Calculated properties

ScPS4 (P2_1/c, #14) / r²SCAN+rVV10 / electron effective mass parallel to the layers: 1.6 m_e / m*_DOS (electrons): 2.4 m_e / effective density of states in the conduction band at 300 K: 9.6e+19 cm^-3 / energy distance from the lowest conduction band to the next: 0.06 eV / effective mass of a hole (m*h): 1.6 m_e / in-plane hole effective mass m*h,∥: 1.2 m_e
Sr2Ni3F10 (C2/m, #12) / r²SCAN+U / electron band mass: 33.00 m_e
NbMoN (P4/nmm) / r²SCAN / elastic shear modulus: 172 GPa / Young's modulus: 435 GPa / Poisson's ratio: 0.26 / density: 9.05 g/cm³ / bulk modulus (K): 304 GPa / universal elastic anisotropy (AU): 0.23
HfCoIn (Cmcm, #63) / r²SCAN / elastic constant C11: 188 GPa / elastic constant C12: 45.8 GPa / elastic constant C13: 90.4 GPa / elastic constant C22: 155 GPa / elastic constant C23: 65.6 GPa / elastic constant C33: 168 GPa
Ga2SiF6 (Pnnm, #58) / r²SCAN / electron band mass: 0.94 m_e
ordered Hg0.5Cd0.5Te (R3m, #160) / r²SCAN+rVV10 / LTC in the direction of easiest heat flow at 300 K from the phonon Boltzmann equation at the r2SCAN level: 1.18 W/(m·K)
MgRhCo2C (P4/mmm, #123), (001) plane strained biaxially by +1.5% / r²SCAN / magnetization M: 0.45 μB/atom
hcp Os (10-10) surface, outermost layer Os, subsurface Os / r²SCAN / direction-averaged surface stress (tensile positive): 3.7 N/m